formula	symmetry	case	functional	remark	result	experiment
Ca₂SnS₄	P2₁/m, no. 11	-	r2SCAN+rVV10	-	density 2.80 g/cc; E_hull (compound itself excluded from the hull) 246 meV/atom; cohesive energy per atom 4.28 eV/atom	Ca2SnS4 (orthorhombic, Pnma): density 2.9256 g/cm³ (calculated from X-ray cell)
Rb₂NiPu₃O₁₂	P1̄, no. 2	-	r2SCAN+U	-	energy above the convex hull 82 meV/atom; density 6.31 g/cc	-
Sr₃CaH₄Br₄	P4mm, no. 99	-	r2SCAN+rVV10	-	density of states effective mass for electrons 0.56 m0; effective conduction band density of states (300 K) 1.1e+19 cm⁻³; energy separation between the two lowest conduction bands 0.20 eV; effective mass (holes) 0.95 m0; valence-band density-of-states effective mass 1.1 m0; effective DOS N_v (T = 300 K) 3e+19 cm⁻³	-
Th2S3	Pnma	-	HSE06, corrected for spin-orbit coupling	-	computed band gap E_g 0.00 eV	-
Ca2La2Rh	P4/mmm	-	r²SCAN	-	bare Drude plasma energy 2.83 eV; smallest eigenvalue of the unscreened plasma frequency tensor 2.70 eV; lowest bulk plasmon energy 9.87 eV; negative of the ratio of the real to the imaginary part of the permittivity at 633 nm 0.42; total solar absorptance of an opaque surface 42 %; daylight transmission at 10 nm thickness 38 %	-
NiCuIn₄	I4/mcm, no. 140	-	r²SCAN	-	indium 5p occupation number per atom 2.1; E_F-referenced center of mass of the occupied In 5p partial DOS -3.71 eV	-
Mn₄CoAl₅	P4/mmm, no. 123	-	r²SCAN	-	rigidity modulus 83.1 GPa; Young's modulus of elasticity 195 GPa; Poisson ratio 0.17; density 5.14 g/cc; K 97.5 GPa; universal anisotropy index A^U 1.9	-
Zr2Pt2GaBi	I-42d	at 300 K	r²SCAN	-	median phonon mean free path for heat conduction 100 nm; median group speed of heat-conducting phonon modes 2.2 km/s; κ-weighted median phonon relaxation time 35 ps	-
TaSb₂ (201̄) (C2/m)/K₂MgH₄ (001) (I4/mmm) interface	-	-	r2SCAN+rVV10	-	smallest cross-interface atomic separation 3.41 angstrom; dipole potential step across the interface 1.29 eV	-
Cs₃Bi₂Br₆Cl₃	P3̄m1, no. 164	-	HSE06	-	computed band gap E_g 3.32 eV	-
Sc5Ag4Li	P4/mmm	-	HSE06	-	volume 20.4 Å³ per atom	-
K₂PaBr₂Cl₄	I4/mmm, no. 139	-	r2SCAN+rVV10	-	formation enthalpy -2.15 eV/atom	-
Ba₂NpAmO₆	Fm3̄m, no. 225	-	r2SCAN shifted to the HSE06 gap	-	RI (long-wavelength limit) 2.25; high-frequency dielectric constant 5.04; n(589 nm) 2.49; threshold energy for direct absorption of 1 per micrometer 2.45 eV; computed excess of the optical onset over the energy gap 0.12 eV; threshold energy for direct absorption of 10 per micrometer 2.69 eV	-
CaTiGe₂O₇	C2, no. 5	-	r²SCAN	-	K 132 GPa	-
Ca3Ag2F8	P2/m	-	r²SCAN	-	formation enthalpy -3.19 eV/atom	-
Mg₄ZnO₄(OH)₂	P3̄m1, no. 164	-	r2SCAN+rVV10	-	formation enthalpy -2.36 eV/atom	-
a-Te-Si-Ge-Se (30 at.% Si, 18 at.% Ge and 16 at.% Se, balance Te)	-	-	r2SCAN+rVV10	a learned potential made the glass; its conductivities tend to be high	Cahill-Pohl minimum thermal conductivity at 300 K 0.32 W/(m K); high-temperature minimum thermal conductivity (Cahill model) 0.33 W/(m K); longitudinal acoustic velocity 2.74 km/s; transverse sound speed c_T 1.52 km/s	-
TiZn₂Si	P4/mmm, no. 123	-	SOGGA	-	DOS within ~0.2 eV of E_F 0.296 states/eV per atom; avg. Fermi velocity v_F 6.345 10⁵ m/s; Voigt–Reuss–Hill shear modulus 86.58 GPa; modulus of elasticity (Hill average) 214.2 GPa; c11 246.9 GPa; c12 88.32 GPa	-
YTlSSe	P6̄m2, no. 187	uniaxial [0001] strain of -1.2%	LC-ωPBE	-	computed band gap E_g 5.92 eV	-
CsGaP	P42/mcm	-	r²SCAN	-	density 2.70 g/cc; E_hull (compound itself excluded from the hull) 144 meV/atom; cohesive energy per atom 2.69 eV/atom	-
Rb₂NiF₅	P4/mmm, no. 123	spin-paired calculation	WC	-	DOS within ~0.4 eV of E_F 0.268 states/eV per atom	-
KTl₂CeBr₆	P2₁/c, no. 14	-	r2SCAN+U	-	local magnetic moment on Ce 1.01 μ_B	-
LaCuO₃	R3̄c, no. 167	-	r²SCAN	-	DOS within ~0.4 eV of E_F 0.247 states/eV per atom	-
magnesium occupying Ge or Si lattice sites at the interface of germanium on (110)-oriented silicon	-	1.59×10¹⁴ cm⁻²	r²SCAN	-	total energy with the impurity replacing Ge in the first atomic layer of Ge minus that with it at the main interface site 0.22 eV; ΔE (substituting for Ge in Ge atomic layer 2, relative to the main interface site) 0.00 eV; energy of the substitutional solute deep inside the Ge region, relative to the primary interface site -0.08 eV	-
Tl₂Ag₂TiSe₄	C222, no. 21	-	r2SCAN+rVV10	-	density of states effective mass for electrons 2.7 m0; effective conduction band density of states (300 K) 1.1e+20 cm⁻³; energy separation between the two lowest conduction bands 0.08 eV; effective mass (holes) 0.59 m0; valence-band density-of-states effective mass 1.7 m0; effective DOS N_v (T = 300 K) 5.7e+19 cm⁻³	-
CrGeON	P4/nmm, no. 129	-	r2SCAN+rVV10	-	average partial charge on chromium by Bader partitioning 1.41 e; average partial charge on germanium by Bader partitioning 1.31 e; average partial charge on oxygen by Bader partitioning -1.29 e; average partial charge on nitrogen by Bader partitioning -1.44 e	-
Hf₄Ge₂CN	P3̄m1, no. 164	-	r²SCAN	-	volume 15.5 Å³ per atom	-
TiRh₂Sn₂	Pmmn, no. 59	-	r²SCAN	-	titanium 3d occupation number per atom 2.7; E_F-referenced center of mass of the occupied Ti 3d partial DOS -2.37 eV; rhodium 4d occupation number per atom 8.4; E_F-referenced center of mass of the occupied Rh 4d partial DOS -3.17 eV; tin 5s occupation number per atom 1.4; E_F-referenced center of mass of the occupied Sn 5s partial DOS -8.19 eV	-
thorium triselenide	P2₁/m, no. 11	-	r2SCAN and r2SCAN+rVV10	-	largest ω_LO among the polar modes 287 1/cm	-
Tl₂ZnBr₈	C2/m, no. 12	-	r2SCAN+rVV10	-	density of states effective mass for electrons 0.44 m0; effective conduction band density of states (300 K) 7.4e+18 cm⁻³; energy separation between the two lowest conduction bands 0.44 eV; effective mass (holes) 1.8 m0; valence-band density-of-states effective mass 3.9 m0; effective DOS N_v (T = 300 K) 1.9e+20 cm⁻³	-
sillenite Bi₁₂TiO₂₀	-	-	r2SCAN shifted to the HSE06 gap+SOC	-	RI (long-wavelength limit) 2.38; high-frequency dielectric constant 5.68; n(589 nm) 2.50; Abbe number V_d 15; threshold energy for direct absorption of 1 per micrometer 3.52 eV; computed excess of the optical onset over the energy gap 0.28 eV	refractive index 2.5619 (γ, bcc sillenite)
Y2PtAu3Ga4	P-4m2	-	r²SCAN	metallic, and in good metals electrons carry most of the heat	Pugh's ductility index (B/G) 4.39; P-wave velocity V_P 3.73 km/s; S-wave velocity V_S 1.56 km/s; mean sound velocity v_m 1.76 km/s; T_Debye 196 K; minimum lattice thermal conductivity 0.53 W/(m K)	-